Simulation summary

According to r2SCAN with spin–orbit coupling, BaF7Sb (P-1) has a valence-band spin-splitting energy of 0.00 meV, a valence-band linear Rashba/Dresselhaus spin-splitting coefficient of 0.00 eV Å, a SOC-induced conduction-band spin splitting of 0.00 meV and a coefficient α of the linear-in-k spin splitting in the conduction band of 0.00 eV Å.
According to DFT (r2SCAN), Al4CuLa2Rh3 (P-4m2) has an EFG tensor eigenvalue V_zz for La of 3.49 ×10²¹ V/m², an asymmetry parameter η of the La EFG tensor of 0.14, a magnitude of e²qQ/h at the La site of 17.4 MHz, a highest pure quadrupole resonance frequency of lanthanum of 3.72 MHz, an EFG tensor eigenvalue V_zz for Cu of 3.03 ×10²¹ V/m² and an asymmetry parameter η of the Cu EFG tensor of 0.00.
According to r2SCAN+rVV10, ZrMo2O8 (zirconium molybdate) (C2/m) has an average electron effective mass of 1.10 m₀.
At the DFT (r2SCAN) level, Sc5Se4Si (I4/m) (remark: metallic, and in good metals electrons carry most of the heat) shows an electronic thermal conductivity κ_e at room temperature estimated using the Wiedemann-Franz law of 26 W m⁻¹ K⁻¹, a bulk-to-shear modulus ratio of 1.62, a longitudinal speed of sound of 5.75 km/s, a transverse sound velocity of 3.35 km/s, an average speed of sound of 3.71 km/s, a Debye temperature (Θ_D) of 404 K and a minimum lattice thermal conductivity of 0.92 W m⁻¹ K⁻¹.
At the DFT (r2SCAN) level, Cr6FeMn (P4/mmm) shows a Cr 3d projected DOS at the Fermi level (states/eV per Cr atom) of 0.31, a Mn 3d projected DOS at the Fermi level (states/eV per Mn atom) of 0.19 and a Fe 3d projected DOS at the Fermi level (states/eV per Fe atom) of 0.56.
According to r2SCAN+rVV10 and r2SCAN, Ag2In2Se3S (C2) has an orientationally averaged clamped-ion permittivity of 7.71.
According to DFT (r2SCAN), the Ni2Ga3–Si (111) interface has a specific interfacial energy of 0.55 J/m^2.
At the r2SCAN+rVV10 level, AuSn4As3 (R3m) shows an Au 5d projected DOS at the Fermi level (states/eV per Au atom) of 0.084, a Sn 5s projected DOS at the Fermi level (states/eV per Sn atom) of 0.066, a Sn 5p projected DOS at the Fermi level (states/eV per Sn atom) of 0.22, an As 4s projected DOS at the Fermi level (states/eV per As atom) of 0.045 and an As 4p projected DOS at the Fermi level (states/eV per As atom) of 0.11.
At the r2SCAN+rVV10 level, a MgGeAs2 (001)/CdSnP2 (100) junction, fit 3 shows a shortest cross-interface distance d_min of 2.29 Å.
According to r2SCAN+rVV10 with HSE06 band edges, a film of MgO (100) on BaCu2Se2 (100) has a valence band offset of MgO with respect to BaCu2Se2 of -2.10 eV and a conduction band offset of MgO with respect to BaCu2Se2 of 2.91 eV.
At the DFT (r2SCAN) level, Sc6Sb3TeSe2 (C2/m) shows an Im ε_inter at ħω = 3 eV of 10 and an Im ε_inter at ħω = 5 eV of 7.8.
According to r2SCAN+rVV10, Tb7RuI12 (R-3) has a theoretical density of 6.14 g/cm^3.
According to r2SCAN+rVV10+SOC, PbCaF4 (I41/amd) has an average electron effective mass of 1.14 m₀.
According to r2SCAN+rVV10, LiAg2Si (Fm-3m) has a ΔE_f of -0.09 eV atom⁻¹.
At the r2SCAN+U level, CeNi(BO3)2 (R-3) shows a ΔE_f of -2.68 eV atom⁻¹.
According to r2SCAN+rVV10 with HSE06 band edges, a film of InGaAs2 (100) [zincblende (110)] on AlGaAs2 (100) [zincblende (110)] (remark: not checked against measurements) has a valence band offset of InGaAs2 with respect to AlGaAs2 of 0.43 eV and a conduction band offset of InGaAs2 with respect to AlGaAs2 of -0.76 eV.
According to DFT (r2SCAN), Cu2La8Mg (C2/m) has a La 5d projected DOS at the Fermi level (states/eV per La atom) of 0.98, a La 4f projected DOS at the Fermi level (states/eV per La atom) of 0.11 and a Cu 3d projected DOS at the Fermi level (states/eV per Cu atom) of 0.10.
At the r2SCAN with spin–orbit coupling level, AuCo8 (I4/mmm) shows a μ_orb of Au (spins ∥ c) of 0.039 Bohr magnetons and an Au orbital magnetic moment (spin quantization axis along a) of 0.040 Bohr magnetons.
At the r2SCAN+U level, F6FeNb (P-1) shows a C11 of 26.2 GPa, a C12 of -5.5 GPa, a C13 of 15.0 GPa, a C22 of 32.2 GPa, a C23 of 20.5 GPa and a C33 of 64.3 GPa.
At the r2SCAN+U level, Bi2FeGaO6 (P2_1/c) shows an EFG tensor eigenvalue V_zz for Bi of -14.3 ×10²¹ V/m², an asymmetry parameter η of the Bi EFG tensor of 0.01, a magnitude of e²qQ/h at the Bi site of 146 MHz, a highest pure quadrupole resonance frequency of bismuth of 24.3 MHz, an EFG tensor eigenvalue V_zz for Fe of 0.54 ×10²¹ V/m² and an asymmetry parameter η of the Fe EFG tensor of 0.44.
According to DFT (r2SCAN), Fe3Hf2Ru3Sn3Ti (Imm2) has a theoretical density of 11.18 g/cm^3, a mean NN distance of 2.680 Å, an a of 4.418 Å, a unit cell dimension b of 13.25 Å, a lattice parameter c of 6.249 Å and a mean distance between the Sn site and its first-shell neighbors of 2.846 Å.
According to hybrid DFT (HSE06), Pd5InSb (P4/mmm) has a computed energy band gap of 0.00 eV.
At the PET-OMat-S (machine-learned potential) level, K2PbCl6 (potassium hexachloroplumbate) (P-3m1) shows an average volume per atom of 33.1 Å^3/atom.
At the Stillinger-Weber (force field) level, Zn2Cd2SSe2Te (Amm2) shows a bulk modulus B_0 of 64 GPa.